DFT results

With r²SCAN, we obtain for Hf2FeGe2 (space group C2/m) a d ln M/d ln V of 1.70 and an inverse volume compressibility of 145 GPa.
With r2SCAN+U, we obtain for MnRhTiO<sub>6</sub> (space group P-31c, No. 163) a d ln M/d ln V of 1.71 and an inverse volume compressibility of 217 GPa.